Formula  Symmetry  Functional  Remark  Result  experiment
Cs2TlVF6  R-3m  r2SCAN+U  -  formation energy relative to the convex hull 0.0 meV atom⁻¹; ρ 5.36 g/cm³; spin-orbit-corrected formation energy per atom -2.929 eV/atom  Cs2TlVF6 (elpasolite, Fm-3m): density = 5.38 g/cm³ (powder)
C₉H₁₅NO₇  P2₁, #4  r2SCAN+rVV10  -  formation energy relative to the convex hull 324 meV atom⁻¹; atomisation energy per atom 4.44 eV/atom; ρ 1.55 g/cm³  -
Rb₄YNp₃S₈  R3̄m, #166  r2SCAN+rVV10  -  formation energy relative to the convex hull 0.0 meV atom⁻¹; atomisation energy per atom 4.93 eV/atom; ρ 5.14 g/cm³; spin-orbit-corrected formation energy per atom -1.949 eV/atom  -
C₁₄H₁₆Ag₂F₆N₆O₈S₂  C2/m, #12  r2SCAN+rVV10  -  formation energy relative to the convex hull 299 meV atom⁻¹; atomisation energy per atom 4.53 eV/atom; ρ 2.26 g/cm³  -
TlAlVF6  Imma  r2SCAN+U  -  formation energy relative to the convex hull 0.0 meV atom⁻¹; ρ 5.13 g/cm³; spin-orbit-corrected formation energy per atom -3.169 eV/atom  -
Ag₃CrO₄F  P4̄3m, #215  DFT-r2SCAN  -  formation energy relative to the convex hull 12 meV atom⁻¹; atomisation energy per atom 3.86 eV/atom; ρ 5.97 g/cm³  -
CaPS₄  P1̄, #2  r2SCAN+rVV10  -  formation energy relative to the convex hull 85 meV atom⁻¹; atomisation energy per atom 3.98 eV/atom; ρ 2.21 g/cm³  -
SiH₂Cl₆  C2/c, #15  r2SCAN+rVV10  -  formation energy relative to the convex hull 8 meV atom⁻¹; atomisation energy per atom 3.04 eV/atom; ρ 1.91 g/cm³  -
KSr₂PuO₅  Immm, #71  DFT-r2SCAN  -  formation energy relative to the convex hull 44 meV atom⁻¹; atomisation energy per atom 5.30 eV/atom; ρ 5.65 g/cm³; spin-orbit-corrected formation energy per atom -2.904 eV/atom  -
CdZnO2  P3m1  DFT-r2SCAN  -  formation energy relative to the convex hull 92 meV atom⁻¹; atomisation energy per atom 3.41 eV/atom; ρ 6.26 g/cm³  -
K₂BeCl₄  P2₁/m, #11  r2SCAN+rVV10  -  formation energy relative to the convex hull 0.0 meV atom⁻¹; atomisation energy per atom 3.68 eV/atom; ρ 2.17 g/cm³  -
CsBaErO₃  Cmcm, #63  DFT-r2SCAN  4f levels left out  formation energy relative to the convex hull 0.0 meV atom⁻¹; ρ 6.20 g/cm³  -